Calculated properties

| compound | symmetry | system | functional | remark | result |
|---|---|---|---|---|---|
| MgCo6GaC2 | Fm-3m | +3% uniaxial strain along [111], other dimensions held | r²SCAN | - | density of states within about 0.2 eV of the Fermi level 0.444 states/eV per atom; spin polarisation near the Fermi level 10.85 %; largest spin moment on one atom 1.026 μB |
| Sc2HfPd | P4/mmm | - | LDA | - | density of states within about 0.2 eV of the Fermi level 1.097 states/eV per atom; mean Fermi velocity 3.007 10⁵ m/s |
| rhombohedral Ti2VMoC4 | R3m, no. 160 | - | r²SCAN | - | density of states within about 0.2 eV of the Fermi level 0.444 states/eV per atom |
| WCu3 | Fm-3m | -2.4% biaxial strain in the (001) plane | r2SCAN-L | doubtful: the average over energy may be far from the value at the Fermi level itself, and can even change the other way | density of states within about 0.2 eV of the Fermi level 0.590 states/eV per atom |
| CaRuRhP2 | I-4m2 | - | HSE06 | - | density of states within about 0.2 eV of the Fermi level 0.245 states/eV per atom; shear modulus (Hill average) 101.1 GPa; Young's modulus (Hill average) 246.5 GPa; elastic constant C11 312.5 GPa; elastic constant C12 120.2 GPa; elastic constant C13 78.30 GPa |
| Fe4Zn3 | I4/mmm | (101) surface, 8.6 Å film | HSE06 | - | density of states within about 0.2 eV of the Fermi level 0.374 states/eV per atom; spin polarisation near the Fermi level -28.14 %; largest spin moment on one atom 3.177 μB |
| tetragonal Y2Pt4ZnGa3 | P-4m2, no. 115 | -1.2% strain applied along the [110] axis | r²SCAN | - | density of states within about 0.2 eV of the Fermi level 0.399 states/eV per atom; energy relative to the unstrained cell 1.188 meV/atom; uniaxial stress, positive in tension -1.672 GPa |
| Zr2CoIr3In2 | C222 | - | rev-vdW-DF2 | - | density of states within about 0.2 eV of the Fermi level 0.328 states/eV per atom |
| cubic InGa2 | Fd-3m, no. 227 | - | PBEsol | - | density of states within about 0.2 eV of the Fermi level 0.430 states/eV per atom |
| cubic Ni3AgN | Pm-3m, no. 221 | +3% biaxial strain in (001), no Poisson relaxation | HSE06 | - | density of states within about 0.2 eV of the Fermi level 0.219 states/eV per atom; spin polarisation near the Fermi level 5.14 %; largest spin moment on one atom 0.617 μB; energy relative to the unstrained cell 17.77 meV/atom; mean in-plane stress, positive in tension 8.413 GPa |
| orthorhombic PdNiAuIn | Pmmm, no. 47 | -3% biaxial strain in (001), no Poisson relaxation | r²SCAN | - | density of states within about 0.2 eV of the Fermi level 0.252 states/eV per atom; energy relative to the unstrained cell 34.22 meV/atom; mean in-plane stress, positive in tension -12.80 GPa |
| rhombohedral Sc2GaAl3 | R-3m, no. 166 | - | HSE06 | - | density of states within about 0.2 eV of the Fermi level 0.426 states/eV per atom; shear modulus (Hill average) 72.89 GPa; Young's modulus (Hill average) 173.4 GPa; elastic constant C11 189.6 GPa; elastic constant C12 43.08 GPa; elastic constant C13 48.14 GPa |
| monoclinic V5Pd7 | C2/m, no. 12 | (100)-oriented surface, 8.1 Å thick | HSE06 | doubtful: the cells may be in different spin or electronic states, so their differences needn't come from the stated change | density of states within about 0.2 eV of the Fermi level 0.708 states/eV per atom |
| tetragonal InAl4N2As3 | I-4m2, no. 119 | - | LDA | - | density of states within about 0.2 eV of the Fermi level 0.125 states/eV per atom; shear modulus (Hill average) 36.68 GPa; Young's modulus (Hill average) 97.80 GPa; elastic constant C11 144.4 GPa; elastic constant C12 84.44 GPa; elastic constant C13 81.37 GPa |
| Ag3BiSe4 | I-42m | -1.2% biaxial strain in the (001) plane | HSE06 | - | density of states within about 0.2 eV of the Fermi level 0.208 states/eV per atom |
| rhombohedral Ga5PSb4 | R3m, no. 160 | keeping the In5PSb4 lattice | rMS-RPBEl | - | density of states within about 0.2 eV of the Fermi level 0.065 states/eV per atom |
| orthorhombic MoSiC2 | Pmn21, no. 31 | - | r²SCAN | - | density of states within about 0.2 eV of the Fermi level 0.604 states/eV per atom |
| cubic BaAlBr6 | Fm-3m, no. 225 | keeping the CaAlBr6 lattice | r2SCAN-L | - | density of states within about 0.2 eV of the Fermi level 1.042 states/eV per atom |
| PdAg2 | I4/mmm | (001) surface, 5.9 Å film | WC | - | density of states within about 0.2 eV of the Fermi level 0.337 states/eV per atom |
| trigonal RuCu2 | P-3m1, no. 164 | keeping the NiCu2 lattice | PBEsol | - | density of states within about 0.2 eV of the Fermi level 0.749 states/eV per atom; mean Fermi velocity 4.805 10⁵ m/s |
| hexagonal LaNi3Cu2 | P6/mmm, no. 191 | biaxially strained by -2.4% in the (0001) plane | PBEsol | - | density of states within about 0.2 eV of the Fermi level 0.580 states/eV per atom; energy relative to the unstrained cell 14.73 meV/atom; mean in-plane stress, positive in tension -7.182 GPa |
| Co7Cu | Fm-3m | - | WC | - | density of states within about 0.2 eV of the Fermi level 1.176 states/eV per atom; spin polarisation near the Fermi level -75.02 %; largest spin moment on one atom 1.674 μB |
| tetragonal La4Ag3Au | P4/mmm, no. 123 | at 2 gigapascals | LAK | - | density of states within about 0.2 eV of the Fermi level 0.944 states/eV per atom |
| tetragonal BaPt2Sn2 | I4/mmm, no. 139 | - | PBEsol | - | density of states within about 0.2 eV of the Fermi level 0.588 states/eV per atom |